Calculated properties

According to r2SCAN, PdPt2Sc3 (P-3m1) has an absorptive part ε2 of the interband dielectric function averaged from 800 to 2500 nm of 20.

According to r2SCAN, Nb2Rh5Zr (Pbam) has an absorptive part ε2 of the interband dielectric function averaged from 800 to 2500 nm of 47.

According to r2SCAN, Al5La5Sn (P-6m2) has an absorptive part ε2 of the interband dielectric function averaged from 800 to 2500 nm of 38.

According to r2SCAN, Cu2RuSc3 (P4/mmm) has an absorptive part ε2 of the interband dielectric function averaged from 800 to 2500 nm of 19.

According to r2SCAN, CoGa2Rh4Zn (P4/mmm) has an absorptive part ε2 of the interband dielectric function averaged from 800 to 2500 nm of 28.

According to r2SCAN, CTiZr (C2/m) has an absorptive part ε2 of the interband dielectric function averaged from 800 to 2500 nm of 30.

At the r2SCAN level, BiCoHf3 (P21/m) shows an absorptive part ε2 of the interband dielectric function averaged from 800 to 2500 nm of 35.

According to r2SCAN, BaRhSn3 (I4mm) has an absorptive part ε2 of the interband dielectric function averaged from 800 to 2500 nm of 40.